Calculated properties

| formula | symmetry | functional | result |
|---|---|---|---|
| Cu$_2$AlBS$_4$ | I-4 | Boltzmann equation in r²SCAN+rVV10 | ratio of the best direction's lattice thermal conductivity to the worst's at 300 K by the Boltzmann equation in r2SCAN 1.14; lattice thermal conductivity in its worst direction at 300 K by the Boltzmann equation in r2SCAN 7.31 W/(m K); mean width of the phonons, as a share of their frequency, in r2SCAN with dispersion forces at 300 K 1.8 %; mean lattice thermal conductivity at 300 K by the Boltzmann equation in r2SCAN 7.67 W/(m K) |
| TiSn$_9$O$_{20}$ | C2/m | Boltzmann equation in r²SCAN | ratio of the best direction's lattice thermal conductivity to the worst's at 300 K by the Boltzmann equation in r2SCAN 1.40; lattice thermal conductivity in r2SCAN at 300 K in the worst direction 20.0 W/(m K); mean width of the phonons, as a share of their frequency, at 300 K by the Boltzmann equation in r2SCAN 0.97 %; mean lattice thermal conductivity at 300 K by the Boltzmann equation in r2SCAN 23.84 W/(m K) |